formula, space group, system, functional, average in-plane stress (σxx + σyy)/2 (tensile > 0) [GPa]
HgGeSe, Pmn21, +2.4% equibiaxial strain in (001), GGA-PBEsol, 1.414